With r²SCAN, we obtain for B2GeMgO6 in No. 148 (temp. 300 K) a median free path ℓ of the phonons that carry heat of 41 nm, a median vg (heat carriers) of 4.6 km/s and a κ-weighted median phonon relaxation time of 8.4 ps. Calculations on CaPdF6 in P-31c (at 300 K) with r²SCAN yield a median free path ℓ of the phonons that carry heat of 9.6 nm, a median vg (heat carriers) of 2.2 km/s and a κ-weighted median phonon relaxation time of 4.5 ps. Calculations on O6ScTeY in No. 163 (temp. 600 K) with r²SCAN yield a median free path ℓ of the phonons that carry heat of 24 nm, a median vg (heat carriers) of 3.3 km/s and a κ-weighted median phonon relaxation time of 6.4 ps. With r²SCAN, we obtain for Al2O9Sr3W in No. 164 (temp. 300 K) a median free path ℓ of the phonons that carry heat of 24 nm, a median vg (heat carriers) of 3.7 km/s and a κ-weighted median phonon relaxation time of 6.9 ps. Calculations on EuBr2 in P4/n (at 300 K) with r2SCAN+rVV10 yield a median free path ℓ of the phonons that carry heat of 9.1 nm, a median vg (heat carriers) of 1.4 km/s and a κ-weighted median phonon relaxation time of 5.8 ps. With r2SCAN+rVV10, we obtain for ordered Sn2Se0.5S2.5 in No. 12 (temp. 300 K) a median free path ℓ of the phonons that carry heat of 11 nm, a median vg (heat carriers) of 1.8 km/s and a κ-weighted median phonon relaxation time of 6.1 ps. Calculations on BaMg3(P2O7)2 in P21/c (at 600 K) with r²SCAN yield a median free path ℓ of the phonons that carry heat of 16 nm, a median vg (heat carriers) of 3.4 km/s and a κ-weighted median phonon relaxation time of 4.6 ps. With r2SCAN+rVV10, we obtain for Ca2SnTe3 in No. 71 (temp. 300 K) a median free path ℓ of the phonons that carry heat of 13 nm, a median vg (heat carriers) of 1.7 km/s and a κ-weighted median phonon relaxation time of 6.6 ps. With r²SCAN, we obtain for Ni2B (dinickel boride) in No. 140 (temp. 600 K) a median free path ℓ of the phonons that carry heat of 10 nm, a median vg (heat carriers) of 3.3 km/s and a κ-weighted median phonon relaxation time of 2.7 ps. Calculations on Zr2Ni2AlBi in I-42d (at 600 K) with r²SCAN yield a median free path ℓ of the phonons that carry heat of 33 nm, a median vg (heat carriers) of 2.8 km/s and a κ-weighted median phonon relaxation time of 11 ps. Calculations on α-silver gallium oxide (temp. 300 K) with r²SCAN yield a median free path ℓ of the phonons that carry heat of 43 nm, a median vg (heat carriers) of 3.6 km/s and a κ-weighted median phonon relaxation time of 12 ps. Calculations on SrCaZnAs2 in Cmc21 (at 300 K) with r2SCAN+rVV10 yield a median free path ℓ of the phonons that carry heat of 22 nm, a median vg (heat carriers) of 2.2 km/s and a κ-weighted median phonon relaxation time of 8.5 ps.